## NiAlF₅ (C2/m, no. 12)
PBEsol results
magnetic moment: 0.00 μB per formula unit

## rhombohedral BiFeO₃
HSEsol results
remark: not the ground state
magnetic moment: 5.0 μB per formula unit

## Sn(OH)F₃ (P2₁/m, no. 11)
r2SCAN+rVV10 results
magnetic moment: 0.00 μB per formula unit

## GeW₂AsSe₄ (P-6, no. 174)
r2SCAN results
magnetic moment: 0.00 μB per formula unit